Simulation summary

- Nb₂Ge in Pnma, #62: r²SCAN modulus of rigidity 100 GPa, modulus of elasticity 255 GPa, negative ratio of transverse to axial strain 0.27, theoretical density 8.36 g/cm³, B 188 GPa, universal anisotropy index A^U 0.42